DFT results

crystal; symmetry; theory; remark; result
C6H24N4O8; P-1; r2SCAN+rVV10; -; unit cell volume (42 atoms) 315.4 Å³
Nb4TaMo; P-3m1; MACE-MPA-0 (machine-learned potential); -; unit cell volume (6 atoms) 106.6 Å³
Zn2Ge4(NH3)4(CH3)4SeS7; P1; HSE06; -; "unit cell volume 873.5 Å³; number of atoms in the cell 46; volume per atom 18.99 Å³"
FeGa2; Fm-3m; HSEsol; "not the ground state; doubtful"; cell volume V (Z = 4) 171.9 Å³
Cu3Zr2; I4/mmm; r²SCAN; -; "unit cell volume 160.8 Å³; number of formula units Z 2"
Cu3K3S7Th2; Cmcm; optB86b-vdW; -; volume of the conventional unit cell (Z = 4) 1386 Å³
AgCuIn2Te4; I-42m; LDA; -; unit cell volume (Z = 2) 488.1 Å³
MgLa2TiO6; R-3; MACE-MPA-0 (machine-learned potential); -; cell volume (hexagonal axes, 30 atoms) 372.2 Å³
LuSc2S3; P-3m1; PBEsol; -; "volume of the unit cell 105.7 Å³; number of formula units Z 1"
La3S4; Cmmm; r²SCAN; -; unit-cell volume (Z = 2) 409.2 Å³
EuPd5; P6/mmm; PBEsol; -; "cell volume 106.0 Å³; number of atoms in the cell 6; volume per atom 17.67 Å³"
ordered Hf0.5Zr0.5S2; I-4m2; PBEsol; -; "cell volume V 272.9 Å³; number of atoms in the cell 12"
Hf5In; P4/mmm; PBEsol; -; "unit cell volume (6 atoms) 129.0 Å³; volume per atom 21.50 Å³"
HfPtSn; F-43m; r²SCAN; -; "unit-cell volume 254.6 Å³; number of formula units Z 4"
C8H8ClNO6; P-1; rVV10; -; "unit cell volume 476.6 Å³; number of atoms in the cell 48"
Sc2GaO; P63/mmc; r²SCAN; -; "unit cell volume 122.4 Å³; number of formula units Z 2"